Crystal	Space group	System	Functional	Remark	Result
tetragonal GaBi	P4/nmm	in the InBi lattice	HSE06	-	average DOS within approximately ±0.4 eV of the Fermi level 0.269 states/eV per atom
triclinic Cu$_3$In$_3$O$_8$	P-1	-	r2SCAN+rVV10 with the gap of HSE06, with independent particles	-	film k at 365 nm 0.61; refractive index n of the film at 365 nm 2.21
GeNb2Te4	P21/c	O on Te's site, site 4e at 0.37 0.74 0.12, in the growth that favours it most	r2SCAN+rVV10 with HSE06 band edges	-	midgap formation energy 2.20 eV
trigonal Sr$_3$Fe$_2$SnO$_9$	P-3m1	-	r2SCAN+U	-	electronic density of states N(E$_F$) with SO coupling 0.10 per eV per atom
orthorhombic ScZr$_2$N$_3$	Immm	-	r2SCAN	-	elastic stiffness C44 157 GPa; elastic stiffness C55 197 GPa; elastic stiffness C66 157 GPa
cubic In$_4$As$_3$Bi	P-43m	-	MACE-MPA-0 (machine-learned potential)	without LO-TO splitting	maximum zone-center phonon frequency (no LO-TO splitting) 192 cm⁻¹
tetragonal ZnInGaTe$_4$	I-4	temp. 600 K	r2SCAN+rVV10	-	lattice contribution to the thermal conductivity parallel to a 1.9 W/m-K; b-direction phonon thermal conductivity k$_{ph}$ 1.9 W/m-K; lattice thermal conductivity κ$_l$ in the c direction 2.2 W/m-K
tetragonal GeSi$_3$C$_4$	P-4m2	uniaxially strained by -1.5% along [001]	r2SCAN	-	average lateral strain 0.384 %
Ti2WRh9	R3m	-	r2SCAN	-	mean ε2 over 800–2500 nm (interband only, no Drude term) 50
hexagonal TiTaGeC	P-6m2	-	r2SCAN	-	bulk modulus 191 GPa
orthorhombic GaIrS	Pmn2$_1$	(011) slab, terminated by a half layer of Ga over S and Ir, from the bulk band edges	r2SCAN	-	CBM depth below vacuum 4.78 eV
monoclinic La$_3$Ni$_2$In$_3$	C2/m	(20-1) slab, terminated by In over La and, on the other side, terminated by La over In	r2SCAN	-	avg. surface energy γ$_s$ 0.96 J/m^2; half the trace of the mean surface stress tensor (tensile positive) 0.9 N/m
orthorhombic LaFe$_4$Al	Cmmm	-	r2SCAN	-	crystal density 6.58 g/cm³
FeBr2·4H2O	P21/c	-	r2SCAN+U+rVV10	-	specific heat c$_v$ at 298 K 0.771 J/(g K)
rhombohedral SbP$_3$	R3	-	HSEsol	-	calculated bandgap 1.31 eV
triclinic Ho$_2$(C$_2$O$_4$)(HPO$_3$)$_2$·4H$_2$O	P-1	-	r2SCAN	-	formation enthalpy -1.81 eV atom⁻¹
tetragonal Ru$_2$Al$_3$	I4/mmm	-	r2SCAN	-	formation enthalpy -0.77 eV atom⁻¹
rhombohedral InGeP	R3m	-	RPA@r2SCAN	-	energy per atom referenced to the P63mc structure -11.43 meV per atom
melt-quenched amorphous Hf$_{0.74}$Ta$_{0.18}$Ge$_{0.08}$O$_{2.09}$	-	-	r2SCAN+rVV10	a learned potential made the glass	high-frequency dielectric constant 4.25; ε$_s$ 17.5
cubic PbFeO$_3$	Pm-3m	-	HSE12	-	min. optical phonon freq. at Γ (imag. as negative) 30.85 cm⁻¹
orthorhombic Tl$_2$Cu$_2$SnS$_4$	Ibam	-	r2SCAN	-	wavenumber ν̃ of the most intense IR line 341 cm⁻¹; intensity of the strongest IR band 453 km/mol; sum of infrared (IR) band intensities 2685 km/mol; highest infrared-active longitudinal optical mode frequency 360 cm⁻¹
rhombohedral FePd$_{12}$Cu$_6$	R-3	-	r2SCAN	-	g(E$_F$) 0.59 per eV per atom
SiC$_2$N$_4$(100) [Pn-3m] deposited on HgI$_2$(001) [P4$_2$/nmc]	-	-	r2SCAN+rVV10	-	minimum distance across the interface d$_{min}$ 2.20 Å
monoclinic SrSnS$_2$	Cm	-	HSE06 + spin-orbit coupling	-	ratio of electrical conductivity to relaxation time at 600 K without doping 0.0017 ×10¹⁸ per Ω m s; ratio of electrical conductivity to relaxation time at 900 K without doping 0.041 ×10¹⁸ per Ω m s
NaTiO(PO4)	Pna21	-	r2SCAN	-	valence-band separation E$_{v1}$ − E$_{v2}$ 0.00 eV
α-quartz SiO$_2$	-	B-C pair (B$_{\mathrm{Si}}$–C$_{\mathrm{Si}}$)	PBE0	the host may rearrange around B_Si–C_Si(+1)	pairing energy for B$_{\mathrm{Si}}^{0}$ + C$_{\mathrm{Si}}^{+1}$ → (B$_{\mathrm{Si}}$-C$_{\mathrm{Si}}$)$^{+1}$ (positive = bound) 0.92 eV
Ca$_{0.5}$Pb$_{0.5}$ZrO$_3$/SrZr$_{0.75}$Sn$_{0.25}$O$_3$ heterojunction on a (001) Ca$_{0.5}$Pb$_{0.5}$ZrO$_3$ substrate	-	-	a dielectric-dependent hybrid + spin-orbit coupling	-	valence band offset of Ca$_{0.5}$Pb$_{0.5}$ZrO$_3$ with respect to SrZr$_{0.75}$Sn$_{0.25}$O$_3$ 1.525 eV; calculated band gap E$_g$ of Ca$_{0.5}$Pb$_{0.5}$ZrO$_3$ 4.344 eV; calculated band gap E$_g$ of SrZr$_{0.75}$Sn$_{0.25}$O$_3$ 6.301 eV
BaMoF6	P-1	-	r2SCAN+U	-	calculated direct gap E$_g$^dir 2.05 eV
tetragonal HfMo$_2$CN$_2$	I4mm	-	optPBE-vdW	-	average DOS within approximately ±0.2 eV of the Fermi level 0.357 states/eV per atom
hexagonal Mn$_2$AsSb	P-6m2	(11-20) slab, film thickness 3.7 Å	PBEsol+SOC	doubtful: it includes the strain energy of another functional's geometry	surface energy σ 0.75 J/m^2
SrNiTeO6	P312	+2.4% biaxial strain in the (0001) plane	r2SCAN	-	min. optical phonon freq. at Γ (imag. as negative) 124.6 cm⁻¹; mean high-frequency relative permittivity 4.923; isotropically averaged refractive index n(λ → ∞) 2.219
tetragonal Al12Ga2MoSb16Zn	#121	-	r2SCAN+rVV10	-	crystal density 4.59 g/cm³; ΔE vs. competing phases 85 meV per atom; cohesive energy of the solid 3.35 eV atom⁻¹